Calculated properties

PBEsol+DMFT predicts that BaAgNiAl<sub>5</sub> (Imm2, No. 44) has a coefficient of the T-linear term in the electronic heat capacity of 6.032 mJ/(mol K²).
PBEsol+DMFT predicts that Ni<sub>3</sub>Co<sub>2</sub> (Cmmm, No. 65) (constrained to the Rh<sub>3</sub>Co<sub>2</sub> lattice) has a coefficient of the T-linear term in the electronic heat capacity of 158.30 mJ/(mol K²).
PBEsol+DMFT gives W<sub>3</sub>Cr<sub>5</sub> (P4/mmm, No. 123) a coefficient of the T-linear term in the electronic heat capacity of 14.104 mJ/(mol K²).
PBEsol+DMFT predicts that alpha-Ti (biaxially strained by +0.5% in the (10-10) plane) has a coefficient of the T-linear term in the electronic heat capacity of 2.617 mJ/(mol K²). In experiments on unstrained Ti (P63/mmc), the Sommerfeld coefficient is 3.3 mJ/(mol K²) (low temperature).
PBEsol+DMFT gives the Ti<sub>2</sub>Cu<sub>3</sub>Al(010) surface (Cmmm, No. 65) (6.3 Å thick film) a coefficient of the T-linear term in the electronic heat capacity of 19.692 mJ/(mol K²).
PBEsol+DMFT predicts that NbS (P-6m2, No. 187) has a coefficient of the T-linear term in the electronic heat capacity of 3.676 mJ/(mol K²).
PBEsol+DMFT gives CaNb<sub>3</sub>O<sub>8</sub> (Cm, No. 8) a coefficient of the T-linear term in the electronic heat capacity of 16.84 mJ/(mol K²).
PBEsol+DMFT predicts that FeSi-type MnSi has a coefficient of the T-linear term in the electronic heat capacity of 13.266 mJ/(mol K²). In experiments on it, the Sommerfeld coefficient is 36 mJ/(mol K²) (B20, helical magnetic state).
PBEsol+DMFT gives the NiSbAs(010) surface (Pmn2<sub>1</sub>, No. 31) (9.8 Å thick film) a coefficient of the T-linear term in the electronic heat capacity of 2.202 mJ/(mol K²).
PBEsol+DMFT predicts that Hf2Ir2Co2GaAl (P-4m2) has a coefficient of the T-linear term in the electronic heat capacity of 38.608 mJ/(mol K²).
PBEsol+DMFT gives TaRh<sub>2</sub>Al (P4/mmm, No. 123) a coefficient of the T-linear term in the electronic heat capacity of 4.712 mJ/(mol K²).
PBEsol+DMFT gives the (110) surface of TiW2Mn (F-43m) (8.6 Å film) a coefficient of the T-linear term in the electronic heat capacity of 23.336 mJ/(mol K²).
PBEsol+DMFT gives Ta<sub>2</sub>Co (I4/mcm, No. 140) a coefficient of the T-linear term in the electronic heat capacity of 6.054 mJ/(mol K²).
PBEsol+DMFT gives CaNi<sub>2</sub>P<sub>2</sub> (I4/mmm, No. 139) a coefficient of the T-linear term in the electronic heat capacity of 5.850 mJ/(mol K²).
PBEsol+DMFT gives the LaRhSi<sub>2</sub>(100) surface (P2<sub>1</sub>/m, No. 11) (8.8 Å thick film) a coefficient of the T-linear term in the electronic heat capacity of 5.416 mJ/(mol K²).
PBEsol+DMFT gives Ru<sub>2</sub>Co<sub>3</sub> (C2/m, No. 12) a coefficient of the T-linear term in the electronic heat capacity of 38.315 mJ/(mol K²).